DFT-PBEsol run on palmierite-type barium orthovanadate, uniaxially strained by -1.5% along [1-100] finished: frequency of the lowest Γ-point optical mode (negative values denote imaginary frequencies) = 31.15 cm^-1, relative permittivity εr (electronic contribution, averaged over directions) = 4.045, static refractive index n(0) averaged over directions = 2.011
r²SCAN+rVV10 run on Cu2LaSb2O4Te2 (I4/mmm) finished: width of the energy range where the principal components of Re ε differ in sign = 0.39 eV, ⟨ε2^inter⟩ (800–2500 nm) = 9.2
r²SCAN+rVV10 run on AcTlSe2 (R-3m) finished: minimum actinium–selenium bond distance d_min = 3.11 Å, minimum thallium–selenium bond distance d_min = 3.36 Å
DFT (r2SCAN) run on Si2N2O glass, silicon antisite on the oxygen site (Si_O), site-averaged (remark: the same calculation in HSE06 failed its lab check in oxides; a learned potential made the glass) finished: (2+/+) thermodynamic transition level above the valence band edge = 0.99 eV, (+/0) thermodynamic transition level above the valence band edge = 1.28 eV, (0/-) thermodynamic transition level above the valence band edge = 2.68 eV, (-/2-) thermodynamic transition level above the valence band edge = 2.91 eV, (2+/0) thermodynamic transition level above the valence band edge = 1.13 eV, (0/2-) thermodynamic transition level above the valence band edge = 2.79 eV
DFT (r2SCAN) run on InGd3 (Pm-3m) finished: N_5d(EF) of Gd in states/(eV·Gd atom) = 0.73, N_4f(EF) of Gd in states/(eV·Gd atom) = 0.026, N_5s(EF) of In in states/(eV·In atom) = 0.009, N_5p(EF) of In in states/(eV·In atom) = 0.23
r²SCAN+rVV10 run on C22H20N6O10Zn (P-1) finished: energy above the ground-state hull = 176 meV per atom, cohesive energy Ec = 5.09 eV/atom, crystal density = 1.80 g/cm^3
HSE12 run on Hf2GeSb (R3m), bismuth incorporated on the antimony sublattice (Bi_Sb), 1/13 substitution finished: DOS within ~0.4 eV of EF = 0.376 states/eV per atom
DFT (r2SCAN) run on Sr3CaZrO6 (R-3c) finished: magnetic moment per atom = 0.0 μB per atom
DFT (r2SCAN) run on Sr3(BO3)2 (strontium orthoborate) (R-3c), absolute temperature 300 K finished: 50% quantile of the κL-weighted phonon frequency distribution for a 100 nm grain size = 111 cm^-1, 90% quantile of the κL-weighted phonon frequency distribution for a 100 nm grain size = 308 cm^-1
DFT (r2SCAN) run on Th3P4-type U3As4 finished: net magnetization = 0.44 T, Fermi-level spin polarization = 100 % [experiment: saturation moment per atom 0.733 μB (Th3P4 type)]
r²SCAN on a learned potential's paths run on AuMgCa (Pnma), gold interstitial migration, path: the easiest finished: migration barrier = 0.39 eV
SevenNet-l3i5 (machine-learned potential) run on Pt2ZrSi2 (I4/mmm) finished: enthalpy of formation = -0.9 eV/atom
DFT (r2SCAN) run on CdAg2SiS4 (Pmn2_1) finished: highest phonon frequency ω_max = 543 cm^-1, maximum ωLO(Γ) = 542 cm^-1, mean phonon frequency = 206 cm^-1, θD (from mean phonon frequency) = 395 K, maximum phonon gap width Δω_max = 89 cm^-1, ZPE = 38.3 meV per atom
PBEsol+DMFT at 600 K with a fixed double counting run on τ-MnAl (P4/mmm) finished: minimum of the magnetic-ion character at the VBM and at the CBM (DMFT, 0 if gapless or if the gap is set by a wide band) = 0.00 %, DMFT lasting moment m averaged over the Mn sites = 2.60 μB
r²SCAN shifted to the HSE06 gap run on HgZnAsO5H (Pnma) finished: RI at 589 nm (along a) = 1.90, n (E ∥ b, λ = 589 nm) = 1.90, refractive index along the c axis at 589 nm = 2.00
DFT-PBEsol run on ZnLiRbO2(100) surface (I-4m2), 5.2 Å thin film finished: CBM depth below vacuum = 2.6 eV
DFT (r2SCAN) run on PdCoSrGe2 (I-4m2) finished: volume per atom = 19 Å³/atom
r²SCAN with HSE06 band edges run on B1 barium oxide, native oxygen interstitial (O_i) (remark: further charges may be stable) finished: (0/2-) thermodynamic transition level above the valence band edge = 2.20 eV
DFT (r2SCAN) run on Au2EuGe2 (I4/mmm) finished: worst-axis resistivity scaling figure of merit ρ0 × λ = 17.5 ×10⁻¹⁶ Ω m²
r²SCAN with the RPA's correction run on perovskite PdLaO3, neutral oxygen vacancy (V_O) finished: V_O formation energy (RPA-corrected) = 1.50 eV
DFT (r2SCAN) run on AgCu2VSe4 (P-42m), at 600 K finished: lattice heat conductivity = 1.5 W m⁻¹ K⁻¹, κL (isotopically pure) = 1.5 W m⁻¹ K⁻¹, polycrystalline lattice thermal conductivity (100 nm grain size) = 1.0 W m⁻¹ K⁻¹, phonon thermal diffusivity Dph = 0.90 mm²/s, ρc_v = 1.70 MJ/(m³ K), Cv-weighted anharmonic phonon linewidth as % of frequency = 5.3
DFT (r2SCAN) run on Fe5Co2 (C2/m) finished: volume per atom = 11 Å³/atom
DFT (r2SCAN) run on YAg3Ga3 (P21/m) finished: enthalpy of formation = -0.3 eV/atom
DFT-PBEsol run on AlPd5 (P4/mmm) finished: phonon contribution to the basal-plane electrical resistivity at 300 K = 9.905 uOhm cm, e-ph resistivity at 300 K (I ∥ c) = 13.97 uOhm cm, EPC constant λ = 0.318, electronic MFP λe (T = 300 K) = 11.51 nm